Heusler MnRu$_{2}$Si (Fm$\bar{3}$m), (110) face, MnRu2Si termination above MnRu2Si
functional: r2SCAN
work function φ: 4.65 eV

MnCo4Al5 (P4/mmm), (100) surface, ending in MnCo4 over 5 Al
functional: r2SCAN
work function φ: 4.16 eV

Zr2Se (Pnnm), (110) surface, ending in Zr over Se, Se (out of Zr2Se2) and Zr2Se
functional: r2SCAN
work function φ: 3.62 eV

V$_{2}$Hf (I4$_{1}$22), (110) face, Hf termination above 2 V
functional: r2SCAN
work function φ: 3.63 eV